First-principles data

ensemble Monte Carlo (on r2SCAN's valleys corrected by HSE06) predicts that InSiS3 (space group R-3, No. 148) (bands: hse06, direction: fastest, kelvin: 300, field: 100, length: 50) has a mean electron velocity over the first 50 nm of travel (E = 100 kV/cm) of 1.538 10⁷ cm/s and a MC-simulated electron mobility μ_n along the applied field of 270 cm2/V·s. ensemble Monte Carlo (on r2SCAN's valleys corrected by HSE06) predicts that In4GaP5 (space group I-4, No. 82) has a mean electron velocity over the first 50 nm of travel (E = 100 kV/cm) of 4.73 10⁷ cm/s and a v_drift (electrons, F = 100 kV/cm) of 0.93 10⁷ cm/s. ensemble Monte Carlo (on r2SCAN's valleys corrected by HSE06) gives LiCuGa2S4 (space group I-4, No. 82) a mean electron velocity over the first 50 nm of travel (E = 100 kV/cm) of 1.72 10⁷ cm/s and a v_drift (electrons, F = 100 kV/cm) of 1.45 10⁷ cm/s.